DFT results

Ga3 In1 Pt4 Sr2 (space group P-4m2) / r²SCAN / V_zz(Sr): 2.05 ×10²¹ V/m² / Sr quadrupolar asymmetry parameter η_Q: 0.03 / absolute value of the nuclear quadrupole coupling constant of strontium: 15.1 MHz / maximum strontium nuclear quadrupole resonance (NQR) frequency: 2.52 MHz / V_zz(In): -2.33 ×10²¹ V/m² / In quadrupolar asymmetry parameter η_Q: 0.00
6H-SiC (0001) contacted by Ta3Sn / r²SCAN with HSE06 band edges (remark: this method failed its lab check) / n-type Schottky barrier: 0.70 eV / p-type Schottky barrier: 2.21 eV
BeAl2SiN4 (space group I-42m) / r²SCAN / absolute value of the nuclear quadrupole coupling constant of aluminum: 2.70 MHz / maximum aluminum nuclear quadrupole resonance (NQR) frequency: 0.811 MHz / V_zz(Si): 0.48 ×10²¹ V/m² / Si quadrupolar asymmetry parameter η_Q: 0.00 / V_zz(N): 1.94 ×10²¹ V/m² / N quadrupolar asymmetry parameter η_Q: 0.61
Co1 In8 (space group P-62m), biaxial ε_∥ = +0.75%, (0001) plane / r²SCAN (remark: doubtful) / E(ε) − E(0): 0.461 meV atom⁻¹
Pt(111) on TaN-ended TaN(10−11) (tungsten carbide structure) / r²SCAN+rVV10 (remark: this method failed its lab check) / interfacial work of separation: 3.65 J m-2 / work of adhesion W_ad (at most 2γ_metal): 3.65 J m-2 / contact angle: 43 degrees
Ca3ZnO (space group Pm-3m) / r²SCAN (remark: doubtful) / arithmetic mean of the Voigt and Reuss shear moduli: 35.01 GPa / modulus of elasticity (Hill average): 85.62 GPa / elastic stiffness c11: 84.58 GPa / elastic stiffness c12: 34.91 GPa / Poisson's ratio (Hill): 0.223 / v_L (polycrystal): 5.700 km/s
LaCuSiTe4 (space group P4/nbm) / HSE06+D3 / formation energy per atom: -0.7 eV/atom
Be2 S1 Se1 (space group I-42d), Li replacing Be (Li_Be), at the chemical potential limit most favorable to the defect / r²SCAN with HSE06 band edges (remark: further charges may be stable) / E_f(q = 0, E_F = E_VBM): 1.52 eV / E_f(q = -1, E_F = E_VBM): 2.19 eV
PtSn4 (space group Ccce) / r²SCAN / formation energy per atom: -0.2 eV/atom
Pd6SnBi (space group P4/mmm) / r²SCAN / computed VBM–CBM gap: 0.0 eV
Ge3 In1 Pd4 Y2 (space group P-4m2) / r²SCAN / density of states at the Fermi level: 0.49 per eV per atom
Pt2 Rh3 V1 (space group Cmmm) / r²SCAN / plasma frequency: 4.98 eV / Fermi velocity v_F (rms): 4.18 ×10⁵ m/s / λ × ρ_0: 9.31 ×10⁻¹⁶ Ω m² / minimum plasma frequency: 3.81 eV / Drude plasma energy (maximum over directions): 5.51 eV / product of resistivity and electron mean free path along the most favourable axis: 8.09 ×10⁻¹⁶ Ω m²
Nb3 Se4 (space group P63/m), (12-30) facet / r²SCAN / surface energy γ: 0.8 J m-2
Al5 Br2 La4 (space group Cmmm) / r²SCAN / average Bader volume of La: 25.6 Å³ / average Bader volume of Al: 26.0 Å³ / average Bader volume of Br: 37.2 Å³
AlSrSiBaON glass (20 at.% Al, 12 at.% Sr, 10.2 at.% Si, 2.2 at.% Ba, 37.8 at.% O and 17.8 at.% N) / r²SCAN+rVV10 (remark: a learned potential made the glass; this method failed its lab check; its conductivities tend to be low) / κ at 300 K in the Allen-Feldman model: 0.756 W/(m·K) / thermal diffusivity D at T = 300 K: 0.376 mm²/s
Ba2 O6 Sn1 Zr1 (space group Fm-3m) / r²SCAN / high-frequency dielectric constant ε_∞: 4.28 / ionic permittivity: 20.0 / refractive index: 2.07 / n_max − n_min: 0.000 / reflectivity below the band gap: 0.121 / optical polarizability: 18.0 Å³ per formula unit
h-yttrium indate, In 3d5/2 core electrons / HSE06 / core-electron binding energy (CEBE) measured from the VB top: 439.46 eV
Ag3 Au1 S2 (space group R32) / r²SCAN / m_h (∥ ab): 1.2 m₀ / hole eff. mass (c direction): 0.61 m₀
Al1 H4 Th2 (space group I4/mcm), p-type transport / r²SCAN with spin–orbit coupling (remark: The undoped crystal's own electrons and holes change the coefficient by 10 μV/K or more up to 10²¹ per cm³ at 300 K, up to 10²¹ at 600 K and up to 10²¹ at 900 K, and the second set's often at heavier doping and lower temperature too. Those values hang on the overlap, and on giving electrons and holes the same relaxation time. r2SCAN can close a real gap. HSE06 gives these bands no gap) / Seebeck coefficient S at T = 900 K and doping concentration 1e+18 cm⁻³: 3 μV K⁻¹ / Seebeck coefficient S at T = 900 K and doping concentration 1e+19 cm⁻³: 3 μV K⁻¹ / Seebeck coefficient S at T = 900 K and doping concentration 1e+20 cm⁻³: 3 μV K⁻¹ / Seebeck coefficient S at T = 900 K and doping concentration 1e+21 cm⁻³: 4 μV K⁻¹
Fe6 Pd1 Pt1 (space group Fm-3m) / WC / electronic DOS in a window of about ±0.2 eV centered on the Fermi energy: 1.054 states/eV per atom / DOS spin polarization near E_F: -66.92 % / largest single-site spin moment (m_max): 2.687 Bohr magnetons
pyrite-type zinc disulfide / r²SCAN / volume per atom: 18 Å³/atom
TbN (space group Fm-3m) / r²SCAN with spin–orbit coupling (remark: The undoped crystal's own electrons and holes change the coefficient by 10 μV/K or more up to 10¹⁹ per cm³ at 600 K and up to 10²⁰ at 900 K, and the second set's often at heavier doping and lower temperature too. Those values, of which some even have their sign reversed, hang on the gap, and on giving electrons and holes the same relaxation time. r2SCAN usually makes a gap too narrow. In the DFT code and without spin-orbit coupling, HSE06 gives these bands a gap of 0.79 eV) / intrinsic Seebeck coefficient at 300 K: -314 μV K⁻¹ / intrinsic Seebeck coefficient at 600 K: -180 μV K⁻¹ / intrinsic Seebeck coefficient at 900 K: -118 μV K⁻¹
SrAl2GeO6 (space group C2/c), at 600 K / r²SCAN / frequency below which phonons contribute 50% of κ_L: 73 1/cm / frequency below which phonons contribute 90% of κ_L: 493 1/cm
Co4 Fe1 Ti5 (space group P4/mmm) / r²SCAN (remark: metallic, and in good metals electrons carry most of the heat) / Pugh ratio (K/G): 1.71 / longitudinal sound velocity: 6.40 km/s / transverse speed of sound: 3.67 km/s / average elastic wave velocity v_m: 4.08 km/s / Θ_D: 512 K / minimum lattice thermal conductivity κ_min: 1.4 W/(m·K)